formula; symmetry; method; result
Pt₇Al; Fm3̄m, cubic; EAM (force field); volume of the unit cell (32 atoms) 481.1 Å³
CuHg2AlSe4; I-42m; HSE; "unit cell volume 407.5 Å³; number of formula units Z 2"
MnPtS₂; R3̄m, rhombohedral; PET-OMat-S (machine-learned potential); "unit cell volume (hexagonal axes) 190.9 Å³; number of atoms in the cell 12"
Ta₃Ni₄; I4/mmm, tetragonal; r²SCAN; "volume of the conventional unit cell (Z = 2) 191.4 Å³; volume per atom 13.67 Å³"
Sn2GeSiP4; I-4; r²SCAN; "cell volume V 354.7 Å³; number of formula units Z 2; volume per atom 22.17 Å³"
In₃P₂As; P3m1, trigonal; PET-MAD-S 1.6 (machine-learned potential); "unit cell volume 159.6 Å³; number of formula units Z 1; volume per atom 26.60 Å³"
La2YNi; Pnma; r²SCAN; cell volume (Z = 4) 470.9 Å³
Zn₅HgSe₆; P3m1, trigonal; Stillinger-Weber (force field); unit cell volume (12 atoms) 283.2 Å³
In₆S₇; P2₁/m, monoclinic; AM05; volume of the conventional unit cell (26 atoms) 596.2 Å³
AlBNP; R3m, rhombohedral; r²SCAN; "cell volume V (hexagonal axes) 137.5 Å³; number of atoms in the cell 12"
SiO2; P6422; PET-MAD-S 1.6 (machine-learned potential); unit cell volume (Z = 3) 123.0 Å³
Nb₃MoS₈; R3m, rhombohedral; r2SCAN+D3(BJ); conventional cell volume (hexagonal axes, Z = 3) 681.8 Å³
Rh₅Sn₃; Cmmm, orthorhombic; HSE; unit cell volume (Z = 2) 252.3 Å³
Ga₂AlN₃; P3m1, trigonal; LDA; "unit cell volume 65.25 Å³; number of atoms in the cell 6"
PdTe2; Pa-3; GGA-PBE; "unit cell volume 298.9 Å³; number of formula units Z 4"
MgLaScIn; Imm2, orthorhombic; MACE-MPA-0 (machine-learned potential); "unit cell volume 214.0 Å³; number of formula units Z 2"